Calculated properties

Q: What does r2SCAN+rVV10 give for C20H13N3OS [P-1]?
A: The cell volume (Z = 2) is 744.0 Å³ and the volume per atom is 9.790 Å³.

Task: estimate the BLYP result for Au [Fm-3m].
Answer: unit cell volume (4 atoms) 78.13 Å³

Q: What does DFT-r2SCAN give for Cs<sub>2</sub>NiGeBr<sub>6</sub> [#164]?
A: The unit-cell volume is 333.5 Å³, the number of formula units Z is 1 and the volume per atom is 33.35 Å³.

Task: estimate the r2SCAN+rVV10 result for MoSe<sub>4</sub> [#1].
Answer: volume of the conventional unit cell 1423 Å³ and number of atoms in the cell 60

Task: estimate the r2SCAN+rVV10 result for kyanite (Al<sub>2</sub>SiO<sub>5</sub>) [#2].
Answer: cell volume V 291.5 Å³ and number of atoms in the cell 32

Task: estimate the DFT-r2SCAN result for Cr<sub>2</sub>Si [#62].
Answer: volume of the conventional unit cell (Z = 4) 159.6 Å³

Q: What does DFT-PBEsol give for MgGeO3 [C2/m]?
A: The conventional cell volume is 217.5 Å³, the number of formula units Z is 4 and the volume per atom is 10.88 Å³.

Q: What does DFT-PBEsol give for Hf2Zr3C5 [C2/m]?
A: The unit-cell volume is 250.4 Å³ and the number of formula units Z is 2.

Q: What does PET-OMAD-S (machine-learned potential) give for Hf<sub>2</sub>TiIr<sub>9</sub> [#164]?
A: The cell volume is 177.1 Å³ and the number of formula units Z is 1.

Q: What does DFT-r2SCAN give for YTiNbIr2 [I-4m2]?
A: The unit cell volume is 198.3 Å³ and the number of formula units Z is 2.

Q: What does MACE-MPA-0 (machine-learned potential) give for ScY2AlO6 [P-6m2]?
A: The conventional cell volume is 129.8 Å³ and the number of formula units Z is 1.

Q: What does DFT-PBEsol give for NaZn<sub>4</sub>As<sub>3</sub> [#166]?
A: The volume of the unit cell (hexagonal axes, 24 atoms) is 478.4 Å³.

Task: estimate the r2SCAN+rVV10 result for HgCrTeO<sub>6</sub> [#15].
Answer: conventional cell volume 454.3 Å³, number of atoms in the cell 36 and volume per atom 12.62 Å³

Task: estimate the DFT-r2SCAN result for LaCuSi [#194].
Answer: unit cell volume 128.8 Å³, number of formula units Z 2 and volume per atom 21.46 Å³

Q: What does r2SCAN+rVV10 give for AgHgSe<sub>2</sub> [#166]?
A: The cell volume (hexagonal axes) is 259.4 Å³, the number of formula units Z is 3 and the volume per atom is 21.62 Å³.

Task: estimate the r2SCAN+rVV10 result for Ca<sub>7</sub>SeBr<sub>12</sub> [#148].
Answer: conventional cell volume (hexagonal axes, Z = 3) 1951 Å³

Task: estimate the LDA+U result for CsAuHgTe<sub>2</sub> [#67].
Answer: cell volume V 681.1 Å³ and number of atoms in the cell 20

Task: estimate the DFT-HSE06 result for cubic antiperovskite Ca<sub>3</sub>GeO.
Answer: unit cell volume 104.9 Å³ and number of atoms in the cell 5

Q: What does DFT-r2SCAN give for HfMo3Mn8 [P3m1]?
A: The volume of the conventional unit cell (Z = 1) is 170.4 Å³.

Task: estimate the DFT-PBEsol result for Ta5C6 [P63/mcm].
Answer: volume of the conventional unit cell (Z = 2) 257.0 Å³ and volume per atom 11.68 Å³

Task: estimate the vdW-DF result for SnCuO<sub>2</sub> [#99].
Answer: unit cell volume (4 atoms) 68.75 Å³

Task: estimate the DFT-r2SCAN result for Tl<sub>2</sub>CaP<sub>2</sub>O<sub>6</sub> [#166].
Answer: cell volume V (hexagonal axes) 512.2 Å³, number of atoms in the cell 33 and volume per atom 15.52 Å³

Task: estimate the DFT-PBEsol result for ScGaN<sub>2</sub> [#123].
Answer: unit cell volume 41.69 Å³, number of formula units Z 1 and volume per atom 10.42 Å³

Task: estimate the HISS+SOC result for chalcopyrite CuGaS2 [I-42d].
Answer: unit cell volume 299.0 Å³ and number of atoms in the cell 16

Q: What does DFT-HSE06 give for Pt<sub>4</sub>S<sub>7</sub>Te [#160]?
A: The volume of the conventional unit cell (hexagonal axes) is 780.3 Å³ and the number of formula units Z is 3.

Q: What does DFT-HSE06 give for Cs<sub>2</sub>CuAuCl<sub>6</sub> [#139]?
A: The unit-cell volume is 612.1 Å³ and the number of atoms in the cell is 20.

Q: What does DFT-r2SCAN give for NiPt [Pmc21]?
A: The volume of the unit cell (Z = 6) is 158.4 Å³.

Q: What does rMS-RPBEl give for HfTiAl2 [Cmmm]?
A: The unit cell volume (8 atoms) is 140.5 Å³ and the volume per atom is 17.56 Å³.

Task: estimate the DFT-r2SCAN result for Ta<sub>4</sub>NbW<sub>5</sub> [#123].
Answer: volume of the unit cell 167.8 Å³, number of formula units Z 1 and volume per atom 16.78 Å³

Q: What does DFT-r2SCAN give for TiNb<sub>2</sub>C<sub>3</sub> [#71]?
A: The cell volume (12 atoms) is 130.8 Å³ and the volume per atom is 10.90 Å³.

Task: estimate the SevenNet-0 (machine-learned potential) result for Mg3Pd2Au4Zn3 [Imm2] (remark: doubtful: it relaxed to a cell whose proportions differ from the given one's by over 8%).
Answer: unit cell volume 393.6 Å³, number of formula units Z 2 and volume per atom 16.40 Å³

Q: What does DFT (LDA) give for InB<sub>4</sub>As<sub>2</sub>P<sub>3</sub> [#160]?
A: The cell volume V (hexagonal axes) is 430.9 Å³ and the number of formula units Z is 3.